According to MACE-MPA-0 (machine-learned potential), Fe4Ni2AlGa (P-4m2, No. 115) has an atomic volume of 12.1 A^3/atom.